| formula | space group | theory | result |
|---|---|---|---|
| CrIr | Pmma | r2SCAN | energy above the ground-state hull 0.0 meV per atom; cohesive energy (E_coh) 5.56 eV per atom; density of states at the Fermi level 0.53 per eV per atom; γ_band 2.48 mJ/(mol K²); theoretical density 15.08 g/cc; formation enthalpy with spin-orbit coupling -0.251 eV per atom |
| AlNi14Co | #38 | r2SCAN | energy above the ground-state hull 45 meV per atom; cohesive energy (E_coh) 4.66 eV per atom; density of states at the Fermi level 1.09 per eV per atom; γ_band 41.0 mJ/(mol K²); theoretical density 8.84 g/cc |
| LaAuTl2 | I4/mmm | r²SCAN, harmonic, at constant volume | harmonic heat capacity C_V at 298 K (r2SCAN) 98.8 J/(mol K) |
| TaO2 | I41/a | r2SCAN | S_vib at 50 K 3.6 J/(mol K); S_vib at 100 K 14.1 J/(mol K); S_vib at 200 K 37.8 J/(mol K); S_vib at 298 K 58.5 J/(mol K); S_vib at 600 K 103.2 J/(mol K); S_vib at 1000 K 139.8 J/(mol K) |
| AlAgCa | #74 | r2SCAN | energy above the ground-state hull 0.0 meV per atom; cohesive energy (E_coh) 3.19 eV per atom; density of states at the Fermi level 0.42 per eV per atom; γ_band 3.00 mJ/(mol K²); theoretical density 4.58 g/cc |
| RuMoMg2 | #99 | r2SCAN | energy above the ground-state hull 85 meV per atom; cohesive energy (E_coh) 3.84 eV per atom; density of states at the Fermi level 0.30 per eV per atom; γ_band 2.80 mJ/(mol K²); theoretical density 6.00 g/cc |
| ordered NbW0.8Mo0.2 | #123 | r2SCAN | energy above the ground-state hull 23 meV per atom; cohesive energy (E_coh) 7.02 eV per atom; density of states at the Fermi level 0.58 per eV per atom; γ_band 2.72 mJ/(mol K²); theoretical density 12.83 g/cc; formation enthalpy with spin-orbit coupling -0.040 eV per atom |
| Pt3Mo | #59 | PBEsol+DMFT | linear specific heat coefficient γ 8.564 mJ/(mol K²) |
| Pd9Fe2Cr | #123 | r2SCAN | energy above the ground-state hull 16 meV per atom; cohesive energy (E_coh) 4.29 eV per atom; density of states at the Fermi level 0.78 per eV per atom; γ_band 22.2 mJ/(mol K²); theoretical density 10.68 g/cc |
| Cs4CmO5 | #79 | r2SCAN | energy above the ground-state hull 17 meV per atom; cohesive energy (E_coh) 3.81 eV per atom; density of states at the Fermi level 0.61 per eV per atom; γ_band 1.72 ×10⁻⁴ k_B/K per atom; theoretical density 5.85 g/cc; M_tot 4 μB per formula unit |
| Co21Re2B6 | #225 | r2SCAN | energy above the ground-state hull 34 meV per atom; cohesive energy (E_coh) 5.32 eV per atom; density of states at the Fermi level 0.95 per eV per atom; γ_band 65.2 mJ/(mol K²); theoretical density 9.95 g/cc; formation enthalpy with spin-orbit coupling -0.098 eV per atom |
| La4AgGaO | Cmcm | r2SCAN | energy above the ground-state hull 50 meV per atom; cohesive energy (E_coh) 4.59 eV per atom; density of states at the Fermi level 0.27 per eV per atom; γ_band 4.41 mJ/(mol K²); theoretical density 6.44 g/cc |
| Cs2MoI6 | Fm-3m | r²SCAN+U+rVV10 | energy above the ground-state hull 48 meV per atom; density of states at the Fermi level 1.16 per eV per atom; γ_band 24.57 mJ/(mol K²); theoretical density 4.99 g/cc; formation enthalpy with spin-orbit coupling -1.015 eV per atom |
| Sr2MnGaTe5 | Cmc21 | r²SCAN+rVV10 | constant-volume heat capacity at 50 K 117.0 J/(mol K); constant-volume heat capacity at 100 K 180.9 J/(mol K); constant-volume heat capacity at 200 K 211.5 J/(mol K); constant-volume heat capacity at 298 K 218.7 J/(mol K); constant-volume heat capacity at 600 K 223.2 J/(mol K); constant-volume heat capacity at 1000 K 224.1 J/(mol K) |
| Zn2Ru3La5 | #199 | r2SCAN | energy above the ground-state hull 0.0 meV per atom; cohesive energy (E_coh) 4.54 eV per atom; density of states at the Fermi level 0.45 per eV per atom; γ_band 10.5 mJ/(mol K²); theoretical density 7.83 g/cc |
| Ga2Ni4Nd2Ca | #12 | PBEsol+DMFT | linear specific heat coefficient γ 15.831 mJ/(mol K²) |
| Cu2GeTe2Se | #36 | r²SCAN+rVV10 | energy above the ground-state hull 48 meV per atom; cohesive energy (E_coh) 3.46 eV per atom; density of states at the Fermi level 0.06 per eV per atom; γ_band 0.84 mJ/(mol K²); theoretical density 6.00 g/cc; formation enthalpy with spin-orbit coupling -0.121 eV per atom |
| ordered Ga0.5In0.5S | #160 | PBEsol | frequency of the lowest Γ-point optical mode (negative values denote imaginary frequencies) 61.16 cm-1; orientation-averaged linear thermal expansion coefficient α_L(300 K) 20.16 10⁻⁶/K; basal-plane linear expansion coefficient α_⊥ at 300 K 8.911 10⁻⁶/K; linear thermal expansion coefficient parallel to the c axis at 300 K 42.64 10⁻⁶/K; Grüneisen coefficient at a temperature of 300 K 1.577; Cp (300 K) 48.88 J/(mol K) |
| HfTi5Ga6 | Immm | r2SCAN | energy above the ground-state hull 36 meV per atom; cohesive energy (E_coh) 4.41 eV per atom; density of states at the Fermi level 0.62 per eV per atom; γ_band 17.5 mJ/(mol K²); theoretical density 7.28 g/cc; formation enthalpy with spin-orbit coupling -0.505 eV per atom |
| In2Ni4La2Ca | #12 | r2SCAN | energy above the ground-state hull 93 meV per atom; cohesive energy (E_coh) 4.04 eV per atom; density of states at the Fermi level 0.69 per eV per atom; γ_band 14.67 mJ/(mol K²); theoretical density 6.81 g/cc |
| Pb2Pd3Na2 | #166 | r2SCAN | energy above the ground-state hull 21 meV per atom; cohesive energy (E_coh) 3.17 eV per atom; density of states at the Fermi level 0.34 per eV per atom; γ_band 5.67 mJ/(mol K²); theoretical density 9.03 g/cc; formation enthalpy with spin-orbit coupling -0.291 eV per atom |
| Zr4GeSi | P4/mcc | r2SCAN | energy above the ground-state hull 1 meV per atom; cohesive energy (E_coh) 6.03 eV per atom; density of states at the Fermi level 0.46 per eV per atom; γ_band 6.42 mJ/(mol K²); theoretical density 6.54 g/cc |
| ZnLa3N | #62 | r²SCAN+rVV10 | energy above the ground-state hull 0.0 meV per atom; cohesive energy (E_coh) 4.65 eV per atom; density of states at the Fermi level 0.39 per eV per atom; γ_band 4.60 mJ/(mol K²); theoretical density 6.46 g/cc |
| FrV5Te8 | C2/m | r²SCAN+rVV10 | energy above the ground-state hull 0.0 meV per atom; density of states at the Fermi level 0.43 per eV per atom; γ_band 14.1 mJ/(mol K²); theoretical density 6.52 g/cc; formation enthalpy with spin-orbit coupling -0.653 eV per atom |